Compound  Symmetry  Method  Magnetisation [T]
Cs3PuO4(OH)2·3H2O  C2/c  r2SCAN+U  0.040
Li2RuTeO6  Pnn2  r2SCAN meta-GGA  0.22